Fm-3m ThN(111) on Fm-3m LaP(100) by r2SCAN+rVV10 (remark: this method failed a lab check: work of separation) => work of separation 1.86 J/m²
Rh (111) bonded to MgAl$_{2}$O$_{4}$ (001) by r2SCAN+rVV10 (remark: this method failed a lab check: a work of adhesion's change between two substrates) => work of separation 1.00 J/m², work of adhesion (at most twice the metal's surface energy) 0.998 J/m², contact angle 129 degrees
α-MoGe$_{2}$ (100)/hexagonal InGaO$_{3}$ (0001) by r2SCAN+rVV10 (remark: this method failed a lab check: work of separation) => work of separation 1.66 J/m²
Ga (010) bonded to C54-type TiSi$_{2}$ (010) by r2SCAN+rVV10 => work of separation 2.05 J/m², work of adhesion (at most twice the metal's surface energy) 2.05 J/m², spacing 1.49 Å
Im-3m W(110) on P6/mmm TiB2(10-11), fit 2 by r2SCAN+rVV10 => work of separation 4.84 J/m², shortest distance across 2.12 Å, contact potential 0.435 eV
hexagonal Co (0001)/TaN (10-10) [P-6m2] by r2SCAN+rVV10 => work of separation 2.73 J/m², shortest distance across 1.93 Å, contact potential -0.241 eV
Fm-3m YN(100) on P-3m1 TiS2(0001) by r2SCAN+rVV10 => work of separation 0.83 J/m², shortest distance across 2.95 Å, interface dipole -2.39 eV
trigonal AgScSe$_{2}$ (10-12)/tetragonal ZnF$_{2}$ (100) by r2SCAN+rVV10 => work of separation 0.60 J/m², shortest distance across 1.94 Å, interface dipole -0.64 eV
tetragonal AgGaSe$_{2}$ (101)/cubic InP (110) by r2SCAN+rVV10 => work of separation 0.648 J/m², shortest distance across 2.40 Å, interface dipole 0.198 eV
cubic ScPd$_{3}$ (111)/trigonal Ge$_{2}$Sb$_{2}$Te$_{5}$ (0001) by r2SCAN+rVV10 (remark: this method failed a lab check: work of separation) => work of separation 1.47 J/m²
oP$_{10}$-CrB$_{4}$ (001)/cubic GaSb (110) by r2SCAN+rVV10 (remark: this method failed a lab check: work of separation) => work of separation 1.79 J/m²
fluorite CaF$_{2}$ (110)/tetragonal CuInS$_{2}$ (110) by r2SCAN+rVV10 => work of separation 0.764 J/m², shortest distance across 2.15 Å, interface dipole -1.98 eV
fcc Pt (111)/fcc Co (110), fit 4 by r2SCAN+rVV10 => work of separation 4.83 J/m², shortest distance across 2.46 Å, contact potential 1.20 eV
hexagonal InGaO$_{3}$ (0001)/tetragonal MgF$_{2}$ (101) by r2SCAN+rVV10 => work of separation 0.834 J/m², shortest distance across 1.91 Å, interface dipole -0.420 eV
fcc Al (111)/hexagonal NbB$_{2}$ (10-11), fit 2 by r2SCAN+rVV10 => work of separation 2.23 J/m², shortest distance across 2.23 Å, contact potential -0.417 eV
hexagonal Sc₅Si₃(0001) grown on tetragonal K₂PtCl₄(100) by r2SCAN+rVV10 (remark: this method failed a lab check: work of separation) => work of separation 2.19 J/m²
hexagonal MoSe$_{2}$ (0001)/tetragonal AgYTe$_{2}$ (100) by r2SCAN+rVV10 => work of separation 0.196 J/m², shortest distance across 3.65 Å, interface dipole 0.0957 eV
tetragonal Ta$_{3}$B$_{2}$ (100)/rhombohedral BaNiF$_{6}$ (11-20) by r2SCAN+rVV10 (remark: this method failed a lab check: work of separation) => work of separation 4.42 J/m²
rhombohedral PdCoO$_{2}$ (0001)/β-W (111) by r2SCAN+rVV10 => work of separation 6.30 J/m², shortest distance across 2.52 Å, contact potential 0.353 eV
cubic FeSi (100)/TiO$_{2}$ (100) [P4$_{2}$/mnm] by r2SCAN+rVV10 => work of separation 1.32 J/m², shortest distance across 1.77 Å, interface dipole -0.737 eV
cubic Cs₂PtCl₆(111) grown on hexagonal MoTe₂(0001) by r2SCAN+rVV10 => work of separation 0.27 J/m², shortest distance across 3.87 Å, interface dipole -0.22 eV
cubic ScAl$_{3}$ (110)/tetragonal Th$_{2}$N$_{2}$Te (103) by r2SCAN+rVV10 (remark: this method failed a lab check: work of separation) => work of separation 1.28 J/m²
Fm-3m Pt(111) on Cmcm BaPd(010) by r2SCAN+rVV10 => work of separation 2.26 J/m², shortest distance across 2.78 Å, contact potential 3.67 eV
tetragonal Ba$_{2}$PbO$_{4}$ (001)/trigonal Ge$_{2}$Sb$_{2}$Te$_{5}$ (0001) by r2SCAN+rVV10 => work of separation 0.374 J/m², shortest distance across 2.06 Å, interface dipole -1.67 eV
Cmcm CrB(010) on F-43m BeS(110) by r2SCAN+rVV10 (remark: this method failed a lab check: work of separation) => work of separation 1.76 J/m²
chalcopyrite-type CuPN$_{2}$ (100)/monoclinic Ga$_{4}$GeO$_{8}$ (20-1) by r2SCAN+rVV10 => work of separation 0.252 J/m², shortest distance across 1.94 Å, interface dipole -0.298 eV
tetragonal AlInAs$_{2}$ (001) [zincblende (100)]/tetragonal SmSF (001) by r2SCAN+rVV10 => work of separation 0.327 J/m², shortest distance across 2.80 Å, interface dipole 0.0678 eV
hexagonal CdS (10-10)/cubic GaAs (111)B by r2SCAN+rVV10 => work of separation 1.05 J/m², shortest distance across 2.23 Å, interface dipole 0.89 eV
rhombohedral Y$_{2}$C (0001)/hexagonal Tm (0001) by r2SCAN+rVV10 => work of separation 2.26 J/m², shortest distance across 3.79 Å, contact potential 0.671 eV
orthorhombic CsO (010)/cubic InP (111)B by r2SCAN+rVV10 => work of separation 0.739 J/m², shortest distance across 2.11 Å, interface dipole -1.65 eV
tetragonal TeO$_{2}$ (101)/zircon-type ZrSiO$_{4}$ (110) by r2SCAN+rVV10 => work of separation 0.78 J/m², shortest distance across 2.09 Å, interface dipole -0.79 eV
trigonal Ni$_{2}$In$_{3}$ (0001)/fcc Pd (110), fit 4 by r2SCAN+rVV10 => work of separation 3.97 J/m², shortest distance across 2.55 Å, contact potential -0.509 eV